Computed values

- anatase-type stannic oxide (#141): HSE06 cell volume V (12 atoms) 162.4 Å³, volume per atom 13.53 Å³
- Cu3S2 (R-3m): r²SCAN cell volume V (hexagonal axes) 469.2 Å³, number of formula units Z 6, volume per atom 15.64 Å³
- silicon dioxide (SiO2) (#198): non-SCC DFTB (tight binding) cell volume V 338.9 Å³, number of formula units Z 8, volume per atom 14.12 Å³
- CdTe3Y4 (#221): r2SCAN+rVV10 cell volume V (8 atoms) 231.4 Å³
- SrLa2Sc2O7 (I4/mmm): r²SCAN cell volume V 341.3 Å³, number of formula units Z 2, volume per atom 14.22 Å³
- FeNpRh2 (#123): r²SCAN cell volume V (Z = 1) 64.28 Å³
- O3SnTi (#11): PBEsol cell volume V 141.3 Å³, number of formula units Z 2
- K2NbO6Ta (#6): PBEsol cell volume V (10 atoms) 127.5 Å³
- C6Ca2MgN6O6 (#148): optB88-vdW cell volume V (hexagonal axes, 63 atoms) 630.5 Å³
- AgAu2Mg2ZnZr2 (#115): rVV10 cell volume V (8 atoms) 152.8 Å³
- hexagonal sodium bismuthide (#194): LDA cell volume V 230.4 Å³, number of formula units Z 2, volume per atom 28.80 Å³
- In3Pt4Sn (#139): r²SCAN cell volume V (16 atoms) 286.6 Å³
- NbSbTi (#129): PET-OMat-S (machine-learned potential) cell volume V (Z = 2) 113.2 Å³
- BrInTe (#14): r2SCAN+rVV10 cell volume V (Z = 4) 416.9 Å³
- CoFe2Sn (#216): r²SCAN cell volume V 213.0 Å³, number of atoms in the cell 16
- NRe3 (#187): vdW-DF3-opt2 cell volume V 49.04 Å³, number of formula units Z 1
- Ca2MgPd3Sn4 (#115): r²SCAN cell volume V 229.3 Å³, number of formula units Z 1
- yttrium dicarbide (YC2) (#191): PET-OMAD-S (machine-learned potential) (remark: doubtful: it relaxed to a cell whose proportions differ from the given one's by over 8%) cell volume V (3 atoms) 30.21 Å³
- GeSiO4 (F-43m): r²SCAN cell volume V 450.0 Å³, number of formula units Z 4
- As2Ge3Pt4Te3 (#146): r2SCAN+rVV10 cell volume V (hexagonal axes, Z = 3) 717.1 Å³
- AlGeLiSe4 (#82): r2SCAN+rVV10 cell volume V (14 atoms) 348.2 Å³
- In3Rh2 (#164): PBEsol cell volume V 94.30 Å³, number of formula units Z 1
- Sc3Ga2N5 (C2/m): PBE cell volume V (20 atoms) 217.7 Å³
- Co3GaSm3 (#63): r²SCAN cell volume V (Z = 4) 562.5 Å³
- NpAu2Si2 (I4/mmm): r²SCAN cell volume V (Z = 2) 188.2 Å³
- zinc metasilicate (ZnSiO3) (#72): HSE06 cell volume V 560.4 Å³, number of atoms in the cell 40, volume per atom 14.01 Å³
- NaCuMnSe2 (P3m1): r²SCAN cell volume V (5 atoms) 103.8 Å³, volume per atom 20.76 Å³
- NbO6Pb2Zr (#107): LAK cell volume V (Z = 2) 294.8 Å³
- Cl6Cu2Ni (#12): r2SCAN+U cell volume V (18 atoms) 394.2 Å³, volume per atom 21.90 Å³
- GaIn2N3 (#156): PET-MAD-S 1.6 (machine-learned potential) cell volume V (12 atoms) 169.9 Å³
- B6Co20Ni3 (#225): r²SCAN cell volume V 1116 Å³, number of atoms in the cell 116
- TaCr4Al (F-43m): r²SCAN cell volume V (Z = 4) 313.7 Å³